{"formula": "LaRu3Si2", "sg": "P6/mmm", "xc": "MACE-MPA-0 (machine-learned potential)", "unit cell volume [Å³]": 101.8, "number of formula units Z": 1, "volume per atom [Å³]": 16.97}